Computed values

LiAgGeO$_3$ (P2$_1$2$_1$2$_1$) | PBEsol | conventional cell volume: 297.4 Å³ | number of formula units Z: 4
Mo2OS3 (R3m) | r2SCAN | conventional cell volume (hexagonal axes): 636.8 Å³ | number of formula units Z: 6 | volume per atom: 17.69 Å³
Sr3AsBr3 (Pm-3m) | LDA | conventional cell volume (Z = 1): 225.6 Å³ | volume per atom: 32.23 Å³
BiOF (Pbcm) | r2SCAN | conventional cell volume: 176.9 Å³ | number of atoms in the cell: 12
WPd$_2$In (P4/mmm) | OFR2 | conventional cell volume (4 atoms): 63.92 Å³ | volume per atom: 15.98 Å³
GaAl$_2$Sb$_3$ (P3m1) | LDA | conventional cell volume: 169.1 Å³ | number of formula units Z: 1
CdAlF6 (R-3) | r2SCAN (remark: doubtful) | conventional cell volume (hexagonal axes, Z = 3): 298.9 Å³
EuGe2-type BaSi$_2$ | PET-OMat-S (machine-learned potential) | conventional cell volume (3 atoms): 77.21 Å³
TaW2Mo3 (P4/mmm) | r2SCAN | conventional cell volume (6 atoms): 96.31 Å³
BaNbVO6 (P3) | r2SCAN | conventional cell volume (Z = 1): 133.4 Å³
ordered Sn$_{2.5}$Ge$_{0.5}$C$_2$ (Imm2) | PBE | conventional cell volume: 381.1 Å³ | number of atoms in the cell: 20
VNi14As (P4/mmm) | r2SCAN | conventional cell volume: 172.6 Å³ | number of atoms in the cell: 16
Ba$_3$Mg$_2$Bi$_2$Sb$_2$ (C2/m) | r2SCAN+rVV10 | conventional cell volume: 647.5 Å³ | number of atoms in the cell: 18
Sr$_3$SnS (Pm$\bar{3}$m) | AM05 | conventional cell volume (Z = 1): 176.2 Å³ | volume per atom: 35.25 Å³
Sc$_2$AlY$_3$N$_6$ (P2/m) | PET-OMat-S (machine-learned potential) | conventional cell volume (12 atoms): 152.3 Å³
HfTiSbSe$_6$ (C2/m) | r2SCAN+rVV10 | conventional cell volume (Z = 8): 1827 Å³